Simulation summary

formula & space group & method & remark & result \\
\hline
LaMgGeBr & R$\bar{3}$m & r2SCAN+rVV10 & - & linear pressure coefficient of E$_g$ -42.4 meV/GPa; computed slope of E$_g$ versus the natural logarithm of volume 1.18 eV; computed derivative of the smallest direct gap with respect to ln V 1.05 eV; modulus of hydrostatic compression 27.7 GPa \\
Mg$_2$MoO$_4$(SeO$_3$) & P2$_1$ & r2SCAN meta-GGA & - & linear pressure coefficient of E$_g$ 37.0 meV/GPa; computed slope of E$_g$ versus the natural logarithm of volume -1.73 eV; computed derivative of the smallest direct gap with respect to ln V -0.82 eV; modulus of hydrostatic compression 46.7 GPa \\
Ba3CrO5 & I4/mcm & r2SCAN+U & - & linear pressure coefficient of E$_g$ -6.4 meV/GPa; computed slope of E$_g$ versus the natural logarithm of volume 0.50 eV; computed derivative of the smallest direct gap with respect to ln V 0.45 eV; logarithmic volume derivative of the magnetic moment 0.07; modulus of hydrostatic compression 77.3 GPa \\
ErAl$_3$C$_3$ & P6$_3$/mmc & r2SCAN meta-GGA & 4f levels left out & linear pressure coefficient of E$_g$ -10.3 meV/GPa; computed slope of E$_g$ versus the natural logarithm of volume 1.76 eV; computed derivative of the smallest direct gap with respect to ln V 1.83 eV; modulus of hydrostatic compression 171 GPa \\
Ba$_2$BiAlSe$_5$ & Cmc2$_1$ & r2SCAN+rVV10 & - & linear pressure coefficient of E$_g$ -18.8 meV/GPa; computed slope of E$_g$ versus the natural logarithm of volume 0.77 eV; computed derivative of the smallest direct gap with respect to ln V -0.14 eV; modulus of hydrostatic compression 40.6 GPa \\
SrMgVF$_6$ & P$\bar{3}$1c & r2SCAN+U & - & linear pressure coefficient of E$_g$ 29.2 meV/GPa; computed slope of E$_g$ versus the natural logarithm of volume -2.09 eV; computed derivative of the smallest direct gap with respect to ln V -2.09 eV; logarithmic volume derivative of the magnetic moment 0.01; modulus of hydrostatic compression 71.4 GPa \\
Ru$_2$SeS$_3$ & P2$_1$ & r2SCAN meta-GGA & - & linear pressure coefficient of E$_g$ -3.9 meV/GPa; computed slope of E$_g$ versus the natural logarithm of volume 0.67 eV; computed derivative of the smallest direct gap with respect to ln V -0.14 eV; modulus of hydrostatic compression 172 GPa \\
AgBiSBr$_2$ & Cmcm & r2SCAN+rVV10 & - & linear pressure coefficient of E$_g$ 35.6 meV/GPa; computed slope of E$_g$ versus the natural logarithm of volume -1.50 eV; computed derivative of the smallest direct gap with respect to ln V -1.50 eV; modulus of hydrostatic compression 42.2 GPa \\
Pr$_3$WO$_6$Cl$_3$ & P6$_3$/m & r2SCAN meta-GGA & 4f levels left out & linear pressure coefficient of E$_g$ 12.9 meV/GPa; computed slope of E$_g$ versus the natural logarithm of volume -1.36 eV; computed derivative of the smallest direct gap with respect to ln V -1.44 eV; modulus of hydrostatic compression 105 GPa \\
strontium metaantimonate & P6$_3$/mcm & r2SCAN meta-GGA & - & linear pressure coefficient of E$_g$ 42.6 meV/GPa; computed slope of E$_g$ versus the natural logarithm of volume -3.98 eV; computed derivative of the smallest direct gap with respect to ln V -5.32 eV; modulus of hydrostatic compression 93.5 GPa \\
NbCoSn & F$\bar{4}$3m & r2SCAN meta-GGA & - & linear pressure coefficient of E$_g$ 5.1 meV/GPa; computed slope of E$_g$ versus the natural logarithm of volume -0.86 eV; computed derivative of the smallest direct gap with respect to ln V -0.74 eV; modulus of hydrostatic compression 169 GPa \\
double perovskite barium holmium niobate & - & r2SCAN meta-GGA & 4f levels left out & linear pressure coefficient of E$_g$ 15.8 meV/GPa; computed slope of E$_g$ versus the natural logarithm of volume -2.41 eV; computed derivative of the smallest direct gap with respect to ln V -2.41 eV; modulus of hydrostatic compression 153 GPa \\
La$_3$Ta$_2$O$_2$N$_5$ & I4/mmm & r2SCAN meta-GGA & - & linear pressure coefficient of E$_g$ 2.7 meV/GPa; computed slope of E$_g$ versus the natural logarithm of volume -0.54 eV; computed derivative of the smallest direct gap with respect to ln V 0.84 eV; modulus of hydrostatic compression 204 GPa \\
Ba$_8$Ge$_2$Si & C2/m & r2SCAN meta-GGA & - & linear pressure coefficient of E$_g$ -28.2 meV/GPa; computed slope of E$_g$ versus the natural logarithm of volume 0.46 eV; computed derivative of the smallest direct gap with respect to ln V 0.17 eV; logarithmic volume derivative of the magnetic moment 0.51; modulus of hydrostatic compression 16.4 GPa \\
SbAsTe3 & C2/m & r2SCAN+rVV10 & - & linear pressure coefficient of E$_g$ -164 meV/GPa; computed slope of E$_g$ versus the natural logarithm of volume 3.75 eV; computed derivative of the smallest direct gap with respect to ln V 0.40 eV; modulus of hydrostatic compression 22.9 GPa \\
Fe(H2PO4)2·2H2O & P21/c & r2SCAN+U+rVV10 & - & linear pressure coefficient of E$_g$ -24.9 meV/GPa; computed slope of E$_g$ versus the natural logarithm of volume 1.11 eV; computed derivative of the smallest direct gap with respect to ln V 1.12 eV; logarithmic volume derivative of the magnetic moment 0.00; modulus of hydrostatic compression 44.8 GPa \\